Simulation summary

When Ga3AsS3 in Cm (temperature: 300) is calculated with Boltzmann equation in PET-MAD, on a structure that the potential relaxed and DFT didn't, the average lattice thermal conductivity at 300 K from the Boltzmann transport equation with a machine-learned potential is 12.32 W/m·K, the phonon thermal conductivity in the direction of highest conductivity at 300 K from Boltzmann transport calculations with an ML potential is 16.28 W/m·K, the lattice thermal conductivity along the least conductive direction at 300 K (BTE, machine-learned potential) is 7.66 W/m·K, the highest-to-lowest directional ratio of lattice thermal conductivity κl at 300 K obtained by solving the BTE with a machine learning potential (MLP) is 2.13, the orientation-averaged phonon thermal conductivity at 300 K excluding phonon-isotope scattering (BTE with MLIP force constants) is 12.51 W/m·K and the mean relative phonon linewidth at 300 K (BTE, machine-learning potential) is 0.86 %.
When CaLi2O2 in P-3m1 (temperature: 300) is calculated with Boltzmann equation in PET-MAD, on a structure that the potential relaxed and DFT didn't, the average lattice thermal conductivity at 300 K from the Boltzmann transport equation with a machine-learned potential is 10.83 W/m·K, the phonon thermal conductivity in the direction of highest conductivity at 300 K from Boltzmann transport calculations with an ML potential is 11.23 W/m·K, the lattice thermal conductivity along the least conductive direction at 300 K (BTE, machine-learned potential) is 10.04 W/m·K, the highest-to-lowest directional ratio of lattice thermal conductivity κl at 300 K obtained by solving the BTE with a machine learning potential (MLP) is 1.12, the orientation-averaged phonon thermal conductivity at 300 K excluding phonon-isotope scattering (BTE with MLIP force constants) is 11.00 W/m·K and the mean relative phonon linewidth at 300 K (BTE, machine-learning potential) is 2.43 %.
We ran Boltzmann equation in PET-MAD, on a structure that the potential relaxed and DFT didn't on SiO2 in C2/c (temperature: 300) and found that its average lattice thermal conductivity at 300 K from the Boltzmann transport equation with a machine-learned potential is 5.46 W/m·K, its phonon thermal conductivity in the direction of highest conductivity at 300 K from Boltzmann transport calculations with an ML potential is 7.34 W/m·K, its lattice thermal conductivity along the least conductive direction at 300 K (BTE, machine-learned potential) is 4.37 W/m·K, its highest-to-lowest directional ratio of lattice thermal conductivity κl at 300 K obtained by solving the BTE with a machine learning potential (MLP) is 1.68, its orientation-averaged phonon thermal conductivity at 300 K excluding phonon-isotope scattering (BTE with MLIP force constants) is 5.47 W/m·K and its mean relative phonon linewidth at 300 K (BTE, machine-learning potential) is 1.30 %. In the lab, SiO2 (amorphous, vitreous silica) shows a thermal conductivity of 1.4 W/(m K) (298 K).
We ran Boltzmann equation in PET-MAD, on a structure that the potential relaxed and DFT didn't on ZnHgGeTe4 in Pc (temperature: 300) and found that its average lattice thermal conductivity at 300 K from the Boltzmann transport equation with a machine-learned potential is 1.37 W/m·K, its phonon thermal conductivity in the direction of highest conductivity at 300 K from Boltzmann transport calculations with an ML potential is 1.47 W/m·K, its lattice thermal conductivity along the least conductive direction at 300 K (BTE, machine-learned potential) is 1.27 W/m·K, its highest-to-lowest directional ratio of lattice thermal conductivity κl at 300 K obtained by solving the BTE with a machine learning potential (MLP) is 1.16, its orientation-averaged phonon thermal conductivity at 300 K excluding phonon-isotope scattering (BTE with MLIP force constants) is 1.38 W/m·K and its mean relative phonon linewidth at 300 K (BTE, machine-learning potential) is 1.90 %.